DFT results

r²SCAN with spin–orbit coupling gives Mn2CoPd in P4/mmm a m_orb(Co) for M ∥ c of 0.038 Bohr magnetons. r²SCAN with spin–orbit coupling predicts that tetragonal Ti-Fe-Rh-Zn compound TiFeRh4Zn2 in P4/mmm has a m_orb(Ti) for M ∥ c of -0.003 Bohr magnetons and an orbital moment of Ti for a-axis magnetisation of -0.006 Bohr magnetons. r²SCAN with spin–orbit coupling predicts that perovskite-type LaRh3B has an orbital moment of Rh for a-axis magnetisation of 0.012 Bohr magnetons. r²SCAN with spin–orbit coupling gives monoclinic barium copper platinum oxide (Ba2Cu2PtO6) in Cm a m_orb(Pt) for M ∥ b of 0.011 Bohr magnetons and a μ_orb of Pt (spins ∥ [1 0 0.22]) of -0.007 Bohr magnetons. r²SCAN with spin–orbit coupling predicts that orthorhombic Ta-Nb-Co compound TaNbCo6 in Pmm2 has a m_orb(Ta) for M ∥ b of -0.005 Bohr magnetons and a m_orb(Nb) for M ∥ b of -0.002 Bohr magnetons. r²SCAN with spin–orbit coupling predicts that Zr2CoRu in P4/mmm has a m_orb(Co) for M ∥ c of 0.052 Bohr magnetons, a m_orb(Ru) for M ∥ c of -0.001 Bohr magnetons, an orbital moment of Co for a-axis magnetisation of 0.050 Bohr magnetons and an orbital moment of Ru for a-axis magnetisation of 0.004 Bohr magnetons. r²SCAN with spin–orbit coupling predicts that Sr3LaMnCrO8 in Amm2 has a m_orb(Cr) for M ∥ c of -0.025 Bohr magnetons and a m_orb(Cr) for M ∥ b of -0.025 Bohr magnetons. r²SCAN with spin–orbit coupling gives V6PtAs in Pm-3 an orbital moment of V for a-axis magnetisation of -0.002 Bohr magnetons and a m_orb(V) for M ∥ b of -0.006 Bohr magnetons. r²SCAN with spin–orbit coupling predicts that orthorhombic Ni-Cu compound NiCu in Pmmn has an orbital moment of Ni for a-axis magnetisation of 0.055 Bohr magnetons and a m_orb(Ni) for M ∥ b of 0.046 Bohr magnetons. r²SCAN with spin–orbit coupling gives tetragonal strontium cobalt gallium boride (SrCo2Ga2B) in P4/mmm a m_orb(B) for M ∥ c of -0.003 Bohr magnetons and an orbital moment of B for a-axis magnetisation of 0.001 Bohr magnetons. r²SCAN with spin–orbit coupling gives tetragonal Fe-Ru-Rh compound FeRu2Rh9 in P4/mmm a m_orb(Ru) for M ∥ b of 0.001 Bohr magnetons. r²SCAN with spin–orbit coupling predicts that monoclinic potassium copper vanadium bromide (KCuVBr5) in C2/c has a m_orb(Cu) for M ∥ b of 0.012 Bohr magnetons and a m_orb(V) for M ∥ b of -0.030 Bohr magnetons.